| formula | space group | functional | result |
|---|---|---|---|
| orthorhombic Ge4Sn2S4TeSe | Amm2 | PET-OMAD-S (machine-learned potential) | cell volume V 539.7 Å³; number of atoms in the cell 24; volume per atom 22.49 Å³ |
| cubic K2TeBr6 | - | r²SCAN | cell volume V 1249 Å³; number of formula units Z 4 |
| rhombohedral thallium silicide (TlSi9) | R-3m | r2SCAN+rVV10 | cell volume V (hexagonal axes, Z = 6) 1273 Å³ |
| monoclinic zirconium bismuth telluride (Zr3BiTe) | P21/m | r2SCAN+rVV10 | cell volume V (10 atoms) 245.8 Å³; volume per atom 24.58 Å³ |